First-principles data

1. Nb5 P4 Pd4 (space group I4/m): r²SCAN mean linear thermal expansion (1000 K) 9.4 ppm/K, mean linear thermal expansion (1300 K) 9.5 ppm/K
2. Mg1 Mo1 N2 (space group P6<sub>3</sub>/mmc): r²SCAN mean linear thermal expansion (1000 K) 7.8 ppm/K, mean linear thermal expansion (1300 K) 8.0 ppm/K
3. Sr<sub>2</sub>MnGe<sub>2</sub>O<sub>7</sub> melilite: r2SCAN+U mean linear thermal expansion (100 K) 8.7 ppm/K, mean linear thermal expansion (200 K) 11.4 ppm/K, mean linear thermal expansion (300 K) 12.6 ppm/K, mean linear thermal expansion (400 K) 13.2 ppm/K, mean linear thermal expansion (500 K) 13.6 ppm/K, mean linear thermal expansion (700 K) 14.0 ppm/K
4. Co2FeGa (space group Fm-3m): r²SCAN mean linear thermal expansion (100 K) 5.5 ppm/K, mean linear thermal expansion (200 K) 9.3 ppm/K, mean linear thermal expansion (300 K) 10.6 ppm/K, mean linear thermal expansion (400 K) 11.1 ppm/K, mean linear thermal expansion (500 K) 11.4 ppm/K, mean linear thermal expansion (700 K) 11.9 ppm/K